First-principles data

crystal  symmetry  theory  remark  result
LiCaRuGa₃  R3m  r2SCAN+SOC  -  unit cell volume (hexagonal axes, 18 atoms) 315.3 Å³; volume per atom 17.52 Å³
Mn₂YBiO₆  R3  PBEsol  -  unit cell volume (hexagonal axes, Z = 3) 346.7 Å³
Cu₂TlAlSe₄  I4̄2m  r²SCAN  -  unit cell volume (Z = 2) 377.1 Å³
ordered SnS₀.₇₅Se₀.₂₅  P4/mmm  r²SCAN  -  unit cell volume (8 atoms) 201.0 Å³; volume per atom 25.12 Å³
K₆MgCl₈  P6₃/mmc  r²SCAN  -  unit cell volume (Z = 2) 949.5 Å³
Ge₂TeSe  Pm  LDA  -  unit cell volume 95.94 Å³; number of formula units Z 1
Mg₃ZnIn₂  Amm2  PBE  -  unit cell volume 268.7 Å³; number of formula units Z 2
MoSSe  P3̄m1  PBE+D3(BJ)  -  unit cell volume 110.9 Å³; number of atoms in the cell 6
BaSi₂  P4₃32  r²SCAN  -  unit cell volume (12 atoms) 305.6 Å³
Zr₂FeN  P6₃/mmc  r²SCAN  doubtful  unit cell volume 121.4 Å³; number of formula units Z 2
Ta₂VC₂Si  I4mm  r²SCAN  -  unit cell volume (12 atoms) 156.1 Å³; volume per atom 13.01 Å³
Hf₄C₃O  R3̄m  MACE-MPA-0 (machine-learned potential)  -  unit cell volume (hexagonal axes, Z = 3) 297.2 Å³; volume per atom 12.38 Å³
NaN3  C2/m  r2SCAN+rVV10  -  unit cell volume (Z = 2) 107.9 Å³
Pt₂FeAl  I4/mmm  r²SCAN  -  unit cell volume (Z = 2) 112.7 Å³; volume per atom 14.09 Å³
Mg₂Y₂LuIn  P3̄m1  LDA  -  unit cell volume 146.5 Å³; number of atoms in the cell 6; volume per atom 24.42 Å³
AlCo  R3̄m  EAM (force field)  doubtful: it relaxed to a cell whose proportions differ from the given one's by over 8%  unit cell volume (hexagonal axes, 6 atoms) 81.99 Å³
Zr₂Ni₉Pt  P4̄m2  r²SCAN  -  unit cell volume (Z = 1) 149.9 Å³; volume per atom 12.49 Å³
ZrRu₂Si  Fm3̄m  PBEsol  -  unit cell volume (Z = 4) 232.4 Å³; volume per atom 14.52 Å³
AgGaSeTe  I212121  PBEsol  -  unit cell volume 431.5 Å³; number of formula units Z 4
AgCu3Rh4(SO4)8  C2/m  HSE06  -  unit cell volume (Z = 2) 1268 Å³
Zn2SnHfO6  R3  MACE-MPA-0 (machine-learned potential)  -  unit cell volume (hexagonal axes) 357.4 Å³; number of atoms in the cell 30; volume per atom 11.91 Å³
Ga5P2Sb3  Imm2  r2SCAN+D4  -  unit cell volume 494.9 Å³; number of formula units Z 2
LiAg2Ga  Fm-3m  PBE  -  unit cell volume 259.3 Å³; number of atoms in the cell 16; volume per atom 16.21 Å³
KCdCO₃F  P6̄m2  LDA  -  unit cell volume (Z = 1) 93.79 Å³; volume per atom 13.40 Å³
c-Si  -  PBEsol  -  unit cell volume (8 atoms) 162.8 Å³; volume per atom 20.35 Å³
BaHgO2  R-3m  r²SCAN  -  unit cell volume (hexagonal axes) 286.0 Å³; number of atoms in the cell 12
NiMoAs₂  P6₃/mmc  MACE-MPA-0 (machine-learned potential)  -  unit cell volume 123.9 Å³; number of atoms in the cell 8
MoBe3  R-3m  PBE  -  unit cell volume (hexagonal axes) 348.1 Å³; number of atoms in the cell 36; volume per atom 9.670 Å³
TiZrGe₂As₂  P4mm  MACE-MPA-0 (machine-learned potential)  -  unit cell volume (6 atoms) 105.4 Å³
KNb(CN)₄  P422  PBEsol  -  unit cell volume 301.4 Å³; number of atoms in the cell 20
TlAgS  C2/m  optB86b-vdW  -  unit cell volume 603.8 Å³; number of atoms in the cell 24
BiSbSe₂Te  R3m  PBE+D3(BJ)  -  unit cell volume (hexagonal axes, Z = 3) 431.5 Å³